{"compound": "Al3GaP2Sb2", "space_group": "R3m", "method": "PBE", "unit-cell volume (hexagonal axes) [Å³]": 608.9, "number of formula units Z": 3}
{"compound": "Y2NBi", "space_group": "P4/nmm", "method": "r2SCAN", "unit-cell volume [Å³]": 187.2, "number of atoms in the cell": 8, "volume per atom [Å³]": 23.41}
{"compound": "Mg2Cd4S4TeSe", "space_group": "Cm", "method": "HSE06", "unit-cell volume (Z = 2) [Å³]": 640.4}
{"compound": "ZrTi2WC4", "space_group": "R3m", "method": "r2SCAN", "unit-cell volume (hexagonal axes) [Å³]": 260.7, "number of formula units Z": 3}
{"compound": "sodium tetrahydroxyborate", "space_group": "P212121", "method": "r2SCAN", "unit-cell volume (Z = 4) [Å³]": 326.0}
{"compound": "chalcopyrite ZnGeAs2", "space_group": "I-42d", "method": "PBE", "unit-cell volume [Å³]": 375.7, "number of formula units Z": 4}
{"compound": "Sr4Fe4O11", "space_group": "Cmmm", "method": "r²SCAN+U", "unit-cell volume [Å³]": 463.2, "number of atoms in the cell": 38}
{"compound": "ZnPbSSe", "space_group": "Amm2", "method": "LDA", "unit-cell volume (8 atoms) [Å³]": 174.5}
{"compound": "Ge2Se5", "space_group": "C2", "method": "r²SCAN+rVV10", "unit-cell volume [Å³]": 375.9, "number of formula units Z": 2}
{"compound": "C4H12Cu3N20", "space_group": "P-1", "method": "r²SCAN+rVV10", "unit-cell volume (78 atoms) [Å³]": 804.2, "volume per atom [Å³]": 10.31}
{"compound": "YTe5", "space_group": "P4/nmm", "method": "PBE", "unit-cell volume [Å³]": 407.5, "number of formula units Z": 2, "volume per atom [Å³]": 33.96}
{"compound": "LaBaTe2", "space_group": "P63/mmc", "method": "PBE", "unit-cell volume (8 atoms) [Å³]": 306.2}